Computed values

| formula | symmetry | theory | result |
|---|---|---|---|
| CrTi5(PO4)6 | P1 | r2SCAN+U | C45 -5.3 GPa; C46 -1.2 GPa; C56 3.1 GPa |
| Tm₅Ir₃ | P6₃/mcm | r2SCAN | C11 154 GPa; C12 88.8 GPa; C13 71.8 GPa; C33 136 GPa; C44 31.7 GPa |
| Sr3Mg4Si4 | Immm | r2SCAN | C44 42.9 GPa; C55 42.4 GPa; C66 48.4 GPa |
| CaAuBi | P6₃mc | r2SCAN+rVV10 | C11 108 GPa; C12 68.6 GPa; C13 32.6 GPa; C33 79.2 GPa; C44 34.0 GPa |
| ordered HgSn₀.₅Si₀.₅P₂ | I4̄ | r2SCAN | C16 0.9 GPa |
| YIn | Cmcm | r2SCAN | C11 83.7 GPa; C12 35.2 GPa; C13 53.5 GPa; C22 131 GPa; C23 34.4 GPa; C33 94.2 GPa |
| Pb₃(PO₄)₂ (trilead bis(orthophosphate)) | C2/c | r2SCAN | C44 42.6 GPa; C55 18.5 GPa; C66 24.3 GPa; C15 8.6 GPa; C25 -8.7 GPa; C35 -1.1 GPa |
| Ca₄Ag₃Ga | Pmm2 | r2SCAN | C11 41.1 GPa; C12 34.7 GPa; C13 26.0 GPa; C22 61.1 GPa; C23 34.2 GPa; C33 59.6 GPa |
| Ti₃PtAl₂N | Fd3̄m | r2SCAN | C11 363 GPa; C12 99.5 GPa; C44 118 GPa |
| CeIrSi₃ | I4mm | r2SCAN | C11 222 GPa; C12 70.0 GPa; C13 84.2 GPa; C33 244 GPa; C44 68.7 GPa; C66 68.8 GPa |
| C₉H₁₀BF₃N₃P | P2₁ | r2SCAN+rVV10 | C44 8.5 GPa; C55 4.3 GPa; C66 4.7 GPa; C15 0.3 GPa; C25 2.0 GPa; C35 2.3 GPa |
| LaIn3S6 | P21/m | r2SCAN | C44 19.8 GPa; C55 26.3 GPa; C66 35.3 GPa; C15 7.3 GPa; C25 2.3 GPa; C35 2.6 GPa |
| Ag₂AsS₂ | C2/m | r2SCAN | C46 0.9 GPa |
| C₂₀H₁₀N₄O₂ | P1̄ | r2SCAN+rVV10 | C45 2.9 GPa; C46 -1.4 GPa; C56 -2.0 GPa |
| In₄Ge | C2/m | r2SCAN | C46 -0.2 GPa |
| ZrFeCo₂ | R3̄m | r2SCAN | C11 225 GPa; C12 120 GPa; C13 101 GPa; C33 297 GPa; C44 61.5 GPa; C14 10.7 GPa |